protactinium uranium plutonium arsenide PaU2PuAs4 (P2/m, #10) | DFT (r2SCAN) | energy above the convex hull 11 meV atom⁻¹ | cohesive energy 5.26 eV atom⁻¹ | total DOS at the Fermi energy 0.76 per eV per atom | bare electronic specific heat coefficient γ 14.24 mJ/(mol K²) | calculated density 10.27 g/cm^3 | formation energy per atom including spin-orbit coupling -1.273 eV atom⁻¹
intermetallic YScNi2 (Amm2, #38) | DFT (r2SCAN) | energy above the convex hull 38 meV atom⁻¹ | cohesive energy 4.75 eV atom⁻¹ | total DOS at the Fermi energy 0.74 per eV per atom | bare electronic specific heat coefficient γ 7.00 mJ/(mol K²) | calculated density 5.72 g/cm^3
intermetallic Y2TiIr2 (C2/c, #15) | DFT (r2SCAN) | energy above the convex hull 25 meV atom⁻¹ | cohesive energy 6.29 eV atom⁻¹ | total DOS at the Fermi energy 0.88 per eV per atom | bare electronic specific heat coefficient γ 10.40 mJ/(mol K²) | calculated density 9.61 g/cm^3 | formation energy per atom including spin-orbit coupling -0.853 eV atom⁻¹
Sc3AuAl3Si2 (P-62m) | DFT (r2SCAN) | energy above the convex hull 0.0 meV atom⁻¹ | cohesive energy 4.67 eV atom⁻¹ | total DOS at the Fermi energy 0.55 per eV per atom | bare electronic specific heat coefficient γ 11.70 mJ/(mol K²) | calculated density 4.97 g/cm^3 | formation energy per atom including spin-orbit coupling -0.730 eV atom⁻¹
intermetallic Y5NiRu4 (P4/mmm, #123) | DFT (r2SCAN) | energy above the convex hull 18 meV atom⁻¹ | cohesive energy 5.36 eV atom⁻¹ | total DOS at the Fermi energy 0.47 per eV per atom | bare electronic specific heat coefficient γ 11.0 mJ/(mol K²) | calculated density 7.75 g/cm^3
intermetallic TiNi6Cu (P4/mmm, #123) | DFT (r2SCAN) | energy above the convex hull 42 meV atom⁻¹ | cohesive energy 4.75 eV atom⁻¹ | total DOS at the Fermi energy 0.79 per eV per atom | bare electronic specific heat coefficient γ 14.88 mJ/(mol K²) | calculated density 8.70 g/cm^3
intermetallic ScRuPdAl (P4mm, #99) | DFT (r2SCAN) | energy above the convex hull 45 meV atom⁻¹ | cohesive energy 5.36 eV atom⁻¹ | total DOS at the Fermi energy 0.27 per eV per atom | bare electronic specific heat coefficient γ 2.56 mJ/(mol K²) | calculated density 7.56 g/cm^3
intermetallic MoFe4Ir15 (P4/mmm, #123) | DFT (r2SCAN) | energy above the convex hull 16 meV atom⁻¹ | cohesive energy 6.70 eV atom⁻¹ | total DOS at the Fermi energy 0.79 per eV per atom | bare electronic specific heat coefficient γ 37.0 mJ/(mol K²) | calculated density 19.09 g/cm^3 | formation energy per atom including spin-orbit coupling -0.148 eV atom⁻¹
Hf2Au2Al (Cmmm) | DFT (r2SCAN) | energy above the convex hull 108 meV atom⁻¹ | cohesive energy 5.13 eV atom⁻¹ | total DOS at the Fermi energy 0.58 per eV per atom | bare electronic specific heat coefficient γ 6.85 mJ/(mol K²) | calculated density 13.89 g/cm^3 | formation energy per atom including spin-orbit coupling -0.532 eV atom⁻¹
V4CoAuC2 (P-6m2) | DFT (r2SCAN) | energy above the convex hull 90 meV atom⁻¹ | cohesive energy 5.61 eV atom⁻¹ | total DOS at the Fermi energy 0.70 per eV per atom | bare electronic specific heat coefficient γ 13.28 mJ/(mol K²) | calculated density 8.61 g/cm^3 | formation energy per atom including spin-orbit coupling -0.358 eV atom⁻¹
zirconium manganese germanide Zr6MnGe2 (P-62m, #189) | DFT (r2SCAN) | energy above the convex hull 65 meV atom⁻¹ | cohesive energy 5.52 eV atom⁻¹ | total DOS at the Fermi energy 0.87 per eV per atom | bare electronic specific heat coefficient γ 18.54 mJ/(mol K²) | calculated density 6.84 g/cm^3
ordered Ga0.5Al0.5O (R-3m, #166) | DFT (r2SCAN) | energy above the convex hull 97 meV atom⁻¹ | cohesive energy 5.44 eV atom⁻¹ | total DOS at the Fermi energy 0.01 per eV per atom | bare electronic specific heat coefficient γ 0.04 mJ/(mol K²) | calculated density 5.19 g/cm^3